[r²SCAN] Sc2CoRu (Fm-3m): CIE L* = 74, a* value = 4, b* = 4, colour coordinate C* (CIELAB) = 6
[PBEsol] RbK4AgO2Te (P4/mmm): electron band mass = 0.56 m_e
[r²SCAN+rVV10] ordered GeSiBr0.5Cl0.5 (01-13) surface (#164) (remark: may be polar): surface energy per unit area = 0.77 J m⁻²
[r²SCAN] intermetallic Ta6Nb5Au (#71): width of the hyperbolic region = 0.00 eV, average interband dielectric loss factor ε″ over the 800–2500 nm band = 66
[r²SCAN] 2H-Ge0.5Si0.5: total magnetic moment per atom = 0.00 μB per atom
[OFR2] ZrAgZn2 (P4/mmm): density of states within about 0.4 eV of the Fermi energy = 0.556 states/eV per atom
[r²SCAN+rVV10 with HSE06 band edges] PdCoO2(0001)/KZnF3(100), lattice match 3 (remark: this method failed a lab check: a barrier's change between two metals on one substrate): n-SBH = 1.97 eV, p-SBH = 4.41 eV
[r²SCAN] intermetallic YAuAl (#189): width of the hyperbolic region = 0.00 eV, average interband dielectric loss factor ε″ over the 800–2500 nm band = 27
[r²SCAN+U] sodium vanadium fluoride NaVF4 (#14), evaluated at temperature T = 300 K: median phonon mean free path for heat conduction = 5.0 nm, v_median of heat-carrying phonons = 2.2 km/s, median τ of heat-carrying phonons = 2.2 ps
[r²SCAN] intermetallic Pd4ZnIn3 (#123): elastic constant C11 = 158 GPa, elastic constant C12 = 128 GPa, elastic constant C13 = 132 GPa, elastic constant C33 = 157 GPa, elastic constant C44 = 61.6 GPa, elastic constant C66 = 61.5 GPa
[PBEsol] VFe4Pt5 (P4/mmm): lowest zone-center optical phonon frequency (negative if imaginary) = 47.21 cm-1
[r²SCAN] intermetallic Ba4Cu (#87): DOS(EF) = 0.90 per eV per atom
[HSE06+BSE] HgSn2O2Cl2 (#12): lowest direct exciton binding energy = 0.548 eV, optical gap (lowest bright exciton) = 2.952 eV, refractive index n at 589 nm with electron-hole interaction = 2.489
[r²SCAN] SrSF (#64), small electron polaron: energy gain of the trapped state over the delocalized state = 1.19 eV, trap level below the conduction band edge = 2.58 eV, lattice distortion energy = 1.39 eV, hopping activation energy Ea = 0.57 eV
[r²SCAN] lithium magnesium hafnium selenide Li2MgHfSe4 (#10): Hf quadrupolar coupling constant CQ (absolute value) = 935 MHz, highest NQR transition frequency for Hf = 200 MHz
[r²SCAN] magnesium iron tungsten nitride MgFeW2N4 (#11): volume magnetization μ0M = 0.58 T, spin polarization at the Fermi level = -57 %